DFT results

r2SCAN+rVV10 gives TlIn2Ga2O6(AsO4) (space group P-1) a unit cell volume (Z = 2) of 408.6 Å³.
AM05 gives MgNaSb (space group #129) a cell volume of 164.4 Å³ and a number of atoms in the cell of 6.
PBEsol gives AlCdGaNa2O8Zn3 (space group #1) a unit cell volume of 202.7 Å³, a number of atoms in the cell of 16 and a volume per atom of 12.67 Å³.
r2SCAN+U gives FeO7P2 (space group #4) a volume of the unit cell of 271.4 Å³ and a number of formula units Z of 2.
r2SCAN+rVV10 gives Hf2KN3 (space group #164) a volume of the conventional unit cell of 82.38 Å³, a number of atoms in the cell of 6 and a volume per atom of 13.73 Å³.
rigid-ion Morse (force field) predicts that Mg3O4Zn (space group #12) has a unit cell volume of 150.5 Å³ and a number of atoms in the cell of 16.
MS2 gives Al3As4Ga (space group #215) a unit cell volume of 183.7 Å³, a number of formula units Z of 1 and a volume per atom of 22.96 Å³.
PET-OMAD-S (machine-learned potential) gives Cd3SSe2TeZn (space group #8) a unit-cell volume (16 atoms) of 433.8 Å³ and a volume per atom of 27.11 Å³.
PET-MAD-S 1.6 (machine-learned potential) gives AuBr6CuK2 (space group #139) a unit cell volume of 612.8 Å³ and a number of atoms in the cell of 20.
LDA gives N8Si5Ti (space group #82) a cell volume of 276.3 Å³ and a number of atoms in the cell of 28.
r2SCAN gives N6Sr (space group #141) a unit cell volume (28 atoms) of 437.9 Å³ and a volume per atom of 15.64 Å³.
GFN1-xTB (tight binding) predicts that AlAs3Ga3P (space group #160) has a cell volume V (hexagonal axes, 24 atoms) of 552.1 Å³ and a volume per atom of 23.00 Å³.
r2SCAN gives BiInZr6 (space group #200) a unit-cell volume (8 atoms) of 182.6 Å³ and a volume per atom of 22.82 Å³.
MEAM (force field) gives Ni3Pt (space group #12) a conventional cell volume (8 atoms) of 96.61 Å³ and a volume per atom of 12.08 Å³.
r2SCAN gives AlCaCu (space group #57) a unit-cell volume of 238.9 Å³ and a number of atoms in the cell of 12.
r2SCAN0 predicts that CdF2 (space group #136) has a cell volume of 90.24 Å³, a number of atoms in the cell of 6 and a volume per atom of 15.04 Å³.
AM05 gives rhombohedral Sb (space group #166) a volume of the conventional unit cell (hexagonal axes, 6 atoms) of 180.4 Å³.
HSE06+D3 predicts that InSbSe3 (space group Pnma) has a unit cell volume of 510.8 Å³ and a number of formula units Z of 4.
r2SCAN predicts that Co2FePt9 (space group #123) has a unit cell volume (12 atoms) of 174.8 Å³ and a volume per atom of 14.57 Å³.
r2SCAN predicts that AuPt4U (space group #216) has a cell volume V of 427.2 Å³, a number of atoms in the cell of 24 and a volume per atom of 17.80 Å³.
PBEsol predicts that NbSiTa (space group #156) has a cell volume V of 51.57 Å³ and a number of atoms in the cell of 3.
PBEsol gives CGe4Si4Sn (space group #160) a unit cell volume (hexagonal axes, Z = 3) of 608.2 Å³.
r2SCAN+rVV10 gives CdKPS4 (space group #82) a volume of the unit cell of 339.1 Å³ and a number of atoms in the cell of 14.
PET-MAD-S 1.6+D3(BJ) (machine-learned potential) gives Cd4SSeTe2 (space group #25) a unit-cell volume (8 atoms) of 243.5 Å³ and a volume per atom of 30.44 Å³.